First-principles data

With r²SCAN+U, we obtain for BaLaCrTiO6 (F-43m) a distance to the next valence band of its spin of 0.27 eV.